{"formula": "RbGdMgTe3", "sg": "Cmcm", "xc": "r2SCAN+rVV10", "E_form [eV atom⁻¹]": -1.42}
{"formula": "Sc6GeTe4S", "sg": "C2/m", "xc": "OFR2", "E_form [eV atom⁻¹]": -1.32}
{"formula": "Ni6Au2Sn7Pb5", "sg": "No. 6", "xc": "vdW-DF2", "remark": "doubtful: it includes the strain energy of another functional's geometry", "E_form [eV atom⁻¹]": 0.12}
{"formula": "ZrSb", "sg": "No. 63", "xc": "HSE06", "remark": "doubtful: it includes the strain energy of another functional's geometry", "E_form [eV atom⁻¹]": -0.86}
{"formula": "Cu3SeI", "sg": "No. 1", "xc": "r2SCAN+rVV10", "E_form [eV atom⁻¹]": -0.12}
{"formula": "Ti6Co2NiPd3", "sg": "Cmmm", "xc": "r2SCAN+rVV10", "E_form [eV atom⁻¹]": -0.41}
{"formula": "YAu2InSe5", "sg": "No. 194", "xc": "r2SCAN+rVV10", "E_form [eV atom⁻¹]": -0.56}
{"formula": "Ba2U2O7", "sg": "Imma", "xc": "r2SCAN+U", "E_form [eV atom⁻¹]": -3.54, "experimental value": "Ba2U2O7 (phase not stated): formation enthalpy -3740 kJ/mol (298.15 K, solution calorimetry)"}